Simulation summary

C2/c LuNbO4(010) on Ia-3 Lu2O3(100); r2SCAN+rVV10 with HSE06 band edges; ΔE<sub>v</sub> (LuNbO<sub>4</sub> relative to Lu<sub>2</sub>O<sub>3</sub>) -0.672 eV; ΔE<sub>c</sub> (LuNbO<sub>4</sub> relative to Lu<sub>2</sub>O<sub>3</sub>) -1.19 eV
F-43m ZnSe(100) on P-4m2 AlInP2(001) [zincblende (100)], fit 4; r2SCAN+rVV10 with dielectric-dependent hybrid r2SCAN band edges (remark: not checked against measurements); ΔE<sub>v</sub> (ZnSe relative to AlInP<sub>2</sub>) -0.06 eV; ΔE<sub>c</sub> (ZnSe relative to AlInP<sub>2</sub>) 0.31 eV
film of aluminum arsenide (110) on silicon triboride (110); r2SCAN+rVV10 with HSE06 band edges; ΔE<sub>v</sub> (AlAs relative to SiB<sub>3</sub>) 0.390 eV; ΔE<sub>c</sub> (AlAs relative to SiB<sub>3</sub>) 0.181 eV
film of sodium iodide (100) on CdZnTe<sub>2</sub>(001) [zincblende (100)]; r2SCAN+rVV10 with HSE06 band edges; ΔE<sub>v</sub> (NaI relative to CdZnTe<sub>2</sub>) -1.82 eV; ΔE<sub>c</sub> (NaI relative to CdZnTe<sub>2</sub>) 1.12 eV
film of Sr<sub>3</sub>Sn<sub>2</sub>O<sub>7</sub>(001) on copper indium diselenide (103); r2SCAN+rVV10 with HSE06 band edges; ΔE<sub>v</sub> (Sr<sub>3</sub>Sn<sub>2</sub>O<sub>7</sub> relative to CuInSe<sub>2</sub>) -2.36 eV; ΔE<sub>c</sub> (Sr<sub>3</sub>Sn<sub>2</sub>O<sub>7</sub> relative to CuInSe<sub>2</sub>) 1.03 eV
film of yttrium oxyfluoride (0001) on trigonal lanthanum oxide (0001); r2SCAN+rVV10 with HSE06 band edges; ΔE<sub>v</sub> (YOF relative to La<sub>2</sub>O<sub>3</sub>) 0.312 eV; ΔE<sub>c</sub> (YOF relative to La<sub>2</sub>O<sub>3</sub>) 1.70 eV
Pnnm FeP2(101) on F-43m CdS(100); r2SCAN+rVV10 with HSE06 band edges; ΔE<sub>v</sub> (FeP<sub>2</sub> relative to CdS) 0.61 eV; ΔE<sub>c</sub> (FeP<sub>2</sub> relative to CdS) 0.11 eV
film of molybdenum diselenide (0001) on Sr<sub>4</sub>As<sub>2</sub>O(001); r2SCAN+rVV10 with HSE06 band edges; ΔE<sub>v</sub> (MoSe<sub>2</sub> relative to Sr<sub>4</sub>As<sub>2</sub>O) -0.723 eV; ΔE<sub>c</sub> (MoSe<sub>2</sub> relative to Sr<sub>4</sub>As<sub>2</sub>O) -1.07 eV
Fm-3m SrO(100) on P42/nmc HfO2(001), fit 2; r2SCAN+rVV10 with HSE06 band edges; ΔE<sub>v</sub> (SrO relative to HfO<sub>2</sub>) 2.65 eV; ΔE<sub>c</sub> (SrO relative to HfO<sub>2</sub>) 1.12 eV
film of trigonal silica(10-10) on strontium carbonate (101); r2SCAN+rVV10 with HSE06 band edges; ΔE<sub>v</sub> (SiO<sub>2</sub> relative to SrCO<sub>3</sub>) -1.39 eV; ΔE<sub>c</sub> (SiO<sub>2</sub> relative to SrCO<sub>3</sub>) 0.0762 eV
film of magnesium sulfide (100) on SiC<sub>2</sub>N<sub>4</sub>(110); r2SCAN+rVV10 with HSE06 band edges; ΔE<sub>v</sub> (MgS relative to SiC<sub>2</sub>N<sub>4</sub>) 0.733 eV; ΔE<sub>c</sub> (MgS relative to SiC<sub>2</sub>N<sub>4</sub>) -0.996 eV
P42/mnm MgF2(100) on Fm-3m MgO(100); r2SCAN+rVV10 with HSE06 band edges; ΔE<sub>v</sub> (MgF<sub>2</sub> relative to MgO) -4.87 eV; ΔE<sub>c</sub> (MgF<sub>2</sub> relative to MgO) -1.93 eV
film of magnesium germanium phosphide (001) on tin monoxide (001); r2SCAN+rVV10 with HSE06 band edges; ΔE<sub>v</sub> (MgGeP<sub>2</sub> relative to SnO) -0.841 eV; ΔE<sub>c</sub> (MgGeP<sub>2</sub> relative to SnO) 1.00 eV
film of YCuO<sub>2</sub>(10-10) on indium nitride (10-10); r2SCAN+rVV10 with HSE06 band edges; ΔE<sub>v</sub> (YCuO<sub>2</sub> relative to InN) 0.35 eV; ΔE<sub>c</sub> (YCuO<sub>2</sub> relative to InN) 3.59 eV
film of InGa<sub>3</sub>N<sub>4</sub>(010) [wurtzite (11-20)] on CsAgO(100); r2SCAN+rVV10 with HSE06 band edges; ΔE<sub>v</sub> (InGa<sub>3</sub>N<sub>4</sub> relative to CsAgO) -0.85 eV; ΔE<sub>c</sub> (InGa<sub>3</sub>N<sub>4</sub> relative to CsAgO) -1.39 eV
film of zinc germanium arsenide (100) on germanium(100), fit 2; r2SCAN+rVV10 with dielectric-dependent hybrid r2SCAN band edges (remark: this method missed its lab check); ΔE<sub>v</sub> (ZnGeAs<sub>2</sub> relative to Ge) -0.23 eV; ΔE<sub>c</sub> (ZnGeAs<sub>2</sub> relative to Ge) 0.13 eV